| Crystal | Symmetry | Case | Method | Remark | Magnetic moment [μ_B/atom] |
|---|---|---|---|---|---|
| monoclinic Li3Ni4CrO8 | C2/m | - | r²SCAN+U | - | 0.31 |
| orthorhombic Ni8InSn2 | Immm | - | r2SCAN | - | 0.04 |
| orthorhombic silicon nitride imide | Cmc21 | - | r2SCAN | - | 0.00 |
| orthorhombic Pd6SiAs | Pmc21 | - | MS2 | - | 0.00 |
| tetragonal LaMn2Sn2 | I4/mmm | - | r2SCAN | not the ground state | 1.61 |
| cubic Ti16Fe15Bi | Fm-3m | - | r2SCAN | - | 0.30 |
| Ba3LaTi4O12 | P4/mmm | - | r²SCAN+U | - | 0.05 |
| Ba2MnI6 | P21/c | - | r²SCAN+U+rVV10 | - | 0.00 |
| RhCu4Al5 | - | (110)-cut slab, film thickness ~9 Å, {310}-oriented with respect to the parent cubic axes, Co in place of the outermost Cu | PBEsol | doubtful | 0.01 |
| rhombohedral Ra3Sb2O8 | R-3m | - | r2SCAN | - | 0.00 |
| orthorhombic GdSn2 | Cmcm | - | r2SCAN | - | 0.00 |
| tetragonal Ti2VZnN | P4/mmm | - | r2SCAN | - | 0.00 |